Mg3RhSn [#63] by r2SCAN => energy above the hull (EAH) 2 meV per atom, energy of cohesion 3.16 eV/atom, N(EF) 0.40 per eV per atom, γ_band 4.75 mJ/(mol K²), mass density 5.02 g/cc, formation energy E_f calculated with spin–orbit coupling (SOC) -0.395 eV/atom
Pd8GaAl2 [#71] by r2SCAN => energy above the hull (EAH) 42 meV per atom, energy of cohesion 4.50 eV/atom, N(EF) 0.30 per eV per atom, γ_band 7.7 mJ/(mol K²), mass density 9.91 g/cc
La2Mg3Pd2 [C2/m] by r2SCAN => energy above the hull (EAH) 29 meV per atom, energy of cohesion 3.59 eV/atom, N(EF) 0.60 per eV per atom, γ_band 9.87 mJ/(mol K²), mass density 5.59 g/cc
Pd6Sn2Ge [P-62m] by r2SCAN => energy above the hull (EAH) 0.0 meV per atom, energy of cohesion 4.44 eV/atom, N(EF) 0.20 per eV per atom, γ_band 4.23 mJ/(mol K²), mass density 10.66 g/cc, formation energy E_f calculated with spin–orbit coupling (SOC) -0.541 eV/atom
LiTl2MnI6 [#2] by r2SCAN+U+rVV10 => energy above the hull (EAH) 92 meV per atom, N(EF) 0.30 per eV per atom, γ_band 7.1 mJ/(mol K²), mass density 5.78 g/cc, formation energy E_f calculated with spin–orbit coupling (SOC) -0.700 eV/atom
Zr5Co2In4 [Pbam] by r2SCAN => energy above the hull (EAH) 0.0 meV per atom, energy of cohesion 4.75 eV/atom, N(EF) 0.31 per eV per atom, γ_band 8.1 mJ/(mol K²), mass density 7.89 g/cc
Ca2YMgS4 [#10] by r2SCAN => energy above the hull (EAH) 56 meV per atom, energy of cohesion 4.89 eV/atom, N(EF) 0.23 per eV per atom, γ_band 4.32 mJ/(mol K²), mass density 3.16 g/cc
Y3Mg3PdCuAg [#174] by r2SCAN => energy above the hull (EAH) 0.0 meV per atom, energy of cohesion 3.55 eV/atom, N(EF) 0.81 per eV per atom, γ_band 17.10 mJ/(mol K²), mass density 5.14 g/cc
Sc8Cu2Ga [#12] by r2SCAN => energy above the hull (EAH) 97 meV per atom, energy of cohesion 4.06 eV/atom, N(EF) 0.78 per eV per atom, γ_band 20.2 mJ/(mol K²), mass density 4.01 g/cc
HfRhPtAl [#119] by r2SCAN => energy above the hull (EAH) 111 meV per atom, energy of cohesion 6.35 eV/atom, N(EF) 0.16 per eV per atom, γ_band 1.52 mJ/(mol K²), mass density 13.28 g/cc, formation energy E_f calculated with spin–orbit coupling (SOC) -1.081 eV/atom
LaTh3Bi4 [Cmmm] by r2SCAN+rVV10 => energy above the hull (EAH) 10 meV per atom, energy of cohesion 5.08 eV/atom, N(EF) 0.66 per eV per atom, γ_band 12.40 mJ/(mol K²), mass density 10.13 g/cc, formation energy E_f calculated with spin–orbit coupling (SOC) -0.875 eV/atom
CaPt4Sn [#216] by r2SCAN => energy above the hull (EAH) 114 meV per atom, energy of cohesion 5.32 eV/atom, N(EF) 0.60 per eV per atom, γ_band 8.46 mJ/(mol K²), mass density 14.16 g/cc, formation energy E_f calculated with spin–orbit coupling (SOC) -0.607 eV/atom